Simulation summary

InS [Pnnm, no. 58], electrons; PBEsol on HSE06 bands; a-axis drift mobility (300 K): 56 cm² V⁻¹ s⁻¹; drift mobility μb along b at T = 300 K: 160 cm² V⁻¹ s⁻¹; c-axis drift mobility (300 K): 88 cm² V⁻¹ s⁻¹